Computed values

Within r2SCAN + spin-orbit coupling, positive charge carriers (holes) in orthorhombic AlAgSeS (I2₁2₁2₁, no. 24) is found to have a maximum PF/τ at 300 K of 23 ×10¹⁰ W/(m K² s), a maximum PF/τ at 600 K of 32 ×10¹⁰ W/(m K² s) and a maximum PF/τ at 900 K of 34 ×10¹⁰ W/(m K² s).

monoclinic Pt₂Y₄O (P2₁/m, no. 11) was studied in r2SCAN, where its yttrium 4d occupation number per atom equals 1.8, its occupied Y 4d band center relative to the Fermi level equals -2.57 eV, its platinum 5d occupation number per atom equals 9.0, its occupied Pt 5d band center relative to the Fermi level equals -3.49 eV, its oxygen 2p occupation number per atom equals 4.8 and its occupied O 2p band center relative to the Fermi level equals -5.72 eV.

Within r2SCAN, Er2CdS4 (Fd-3m) is found to have a bulk-to-shear modulus ratio of 2.80, a longitudinal sound velocity of 4.35 km s⁻¹, a v_t of 2.14 km s⁻¹, an average sound velocity of 2.40 km s⁻¹, a Debye temperature of 246 K and a κ_L,min of 0.57 W m-1 K-1.

Within HSEsol, rhombohedral AlGdH₆ (R3̄m, no. 166) is found to have a maximum spin magnetic moment on a single atom of 6.864 μB.

V3C2 (R-3c) was studied in MACE-MPA-0 (machine-learned potential), where its E_f equals -0.56 eV atom⁻¹.

cubic Ru₂Ho₂O₇ (Fd3̄m, no. 227) was studied in r2SCAN, where its bulk modulus K equals 215 GPa.

monoclinic ZrLa₂CaAs₄ (P2/m, no. 10) was studied in r2SCAN+rVV10, where its reflectance at 450 nm equals 36 %, its reflectance at 550 nm equals 36 %, its reflectance at 633 nm equals 39 % and its reflectance at 650 nm equals 39 %.

Within r2SCAN + spin-orbit coupling, electron carriers in orthorhombic SnZnAsP (I2₁2₁2₁, no. 24) (remark: The undoped crystal's own electrons and holes change the coefficient by 10 μV/K or more up to 10¹⁸ per cm³ at 900 K, and the second set's often at heavier doping and lower temperature too. Those values hang on the gap, and on giving electrons and holes the same relaxation time. r2SCAN usually makes a gap too narrow. HSE06 gives these bands a gap of 1.13 eV) is found to have a thermopower S with 1e+18 carriers/cm³ at 300 K of -154 μV/K, a thermopower S with 1e+19 carriers/cm³ at 300 K of -50 μV/K and a thermopower S with 1e+20 carriers/cm³ at 300 K of -77 μV/K.

Within r2SCAN, rhombohedral Al₃Ag (R3̄m, no. 166) is found to have an E_f of -0.01 eV atom⁻¹.

trigonal Ga₂Mg₂Se₂S₃ (P3̄m1, no. 164) was studied in HISS, where its computed HISS band gap equals 3.03 eV and its computed HISS minimum direct gap minus fundamental gap equals 0.00 eV.

A substitutional N impurity at the O site (next to 1 Ga and 2 Ta) in orthorhombic gallium tantalate (GaTaO₄) (Cmmm, no. 65) (1 in every 16 substituted) was studied in HSE06, where its substitution energy E_sub equals 4.97 eV.

rhombohedral BFO (BiFeO₃) (R3̄c, no. 167) was studied in r2SCAN+U, where its Fe–O nearest-neighbor distance equals 2.01 Å and its Bi–O nearest-neighbor distance equals 2.32 Å.

monoclinic Ti₂ZrMg₃N₆ (C2/m, no. 12) was studied in PBEsol, where its atomic volume equals 10.2 Å3/atom.

a tetragonal Sn₂MoNb₅(101) slab (P4̄m2, no. 115) (top layer 2 Nb, then 2 Nb and NbMo and, on the other side, top layer 2 Sn, then NbMo) was studied in r2SCAN, where its avg. surface energy γ_s equals 2.27 J m⁻² and its mean tensile surface stress averaged over in-plane directions equals 3.2 N/m.

A neutral C interstitial defect in trigonal RhBa₆Sb₂ (P31m, no. 157) (27-atom simulation cell) was studied in LDA, where its density of states within about 0.4 eV of the Fermi energy equals 0.743 states/eV per atom.

orthorhombic Ta₃La₂O₈S₂ (Pnnm, no. 58) was studied in r2SCAN + spin-orbit coupling, where its r2SCAN-calculated gap including spin-orbit effects equals 1.15 eV.